Calculated properties

Sr4CuAg3 [Pmm2] by DFT-r2SCAN => optical dielectric constant (real part, 633 nm) -9.2, imaginary dielectric function ε_2(633 nm) 11
MgB4 [Pnma] by HSE06 + spin-orbit coupling => intrinsic Seebeck coefficient at 600 K 99 μV K⁻¹, intrinsic Seebeck coefficient at 900 K 54 μV K⁻¹
rock-salt magnesium oxide, temperature: 300 by DFT-r2SCAN => c-axis lattice thermal conductivity at 300 K from the Boltzmann transport equation with r2SCAN 58.16 W/m-K, κ_L(isotopically pure)/κ_L(natural) − 1 (r2SCAN, 300 K) 14.0 % [observed: thermal conductivity = 38 W/(m K) (polycrystal, 311 K, spectroscopically pure)]
monoclinic CaLa2PdO6 [P21/c], holes in the valence band by r2SCAN + spin-orbit coupling => S (600 K, doping 1e+18 cm⁻³) 794 μV K⁻¹, S (600 K, doping 1e+19 cm⁻³) 595 μV K⁻¹, S (600 K, doping 1e+20 cm⁻³) 397 μV K⁻¹, S (600 K, doping 1e+21 cm⁻³) 200 μV K⁻¹